Formula  Space group  Functional  Result
skippenite (Bi2Se2Te)  R-3m, #166  r2SCAN+D3(BJ)  cell volume (hexagonal axes, 15 atoms) 462.4 Å³; volume per atom 30.83 Å³
K3CeSb2S8  P21/c  PBEsol  cell volume 1657 Å³; number of atoms in the cell 56
cubic GaSb  -  PBE  cell volume 239.5 Å³; number of formula units Z 4
Zn2CaGe2  Fmmm, #69  r2SCAN+SOC  cell volume (20 atoms) 383.2 Å³; volume per atom 19.16 Å³
BiGeTe2  R-3m  HSE06  cell volume (hexagonal axes) 350.2 Å³; number of atoms in the cell 12
Mg3HgS2Se2  Pmm2, #25  r2SCAN  cell volume 201.2 Å³; number of formula units Z 1
Pt3RhUTh  P-4m2, #115  r2SCAN  cell volume (12 atoms) 240.5 Å³
NiCu2Se3  P-6m2, #187  MACE-MPA-0 (machine-learned potential)  cell volume 235.8 Å³; number of atoms in the cell 12
NiSr4Ba  C2/c, #15  r2SCAN  cell volume (24 atoms) 1155 Å³
AlB2N3  Fmm2, #42  optB88-vdW  cell volume 242.7 Å³; number of atoms in the cell 24
Sn2PtS3Se3  P3m1  optB88-vdW  cell volume (Z = 1) 214.6 Å³
AgLiYBa  I4/mmm, #139  r2SCAN+SOC  cell volume (Z = 4) 475.1 Å³
Hg3As2BrCl  P1, #1  vdW-DF3-opt2  cell volume 205.6 Å³; number of atoms in the cell 7
Nb4Hf2Ge6Sb5Te  P4/nmm, #129  r2SCAN  cell volume 726.1 Å³; number of formula units Z 2
Mg2AsN3  Cmc21, #36  r2SCAN  cell volume 287.3 Å³; number of atoms in the cell 24
Hf2CSi  Pmm2, #25  PBE  cell volume 65.63 Å³; number of atoms in the cell 4